Simulation summary

r2SCAN with independent particles and r2SCANh's gap, at 589 nm gives Ba3 N1 Nb5 O14 (Pc, No. 7) (gap: own, wavelength: 589, thickness: 500) an index of refraction at λ = 589 nm (if hν is below the direct bandgap) of 2.33 and an optical birefringence at λ = 589 nm (provided ħω is below the direct bandgap) of 0.082.

r2SCAN with independent particles and HSE06's gap, at 589 nm predicts that Al2 O4 Sn1 (Ama2, No. 40) (gap: HSE06, wavelength: 589, thickness: 500) has an index of refraction at λ = 589 nm (if hν is below the direct bandgap) of 1.893 and an optical birefringence at λ = 589 nm (provided ħω is below the direct bandgap) of 0.103.